{"formula": "AsP3", "sg": "Cm", "xc": "r2SCAN+rVV10", "E_hull [meV per atom]": 29, "energy of cohesion [eV atom⁻¹]": 3.40, "mass per unit volume [g/cm^3]": 3.37}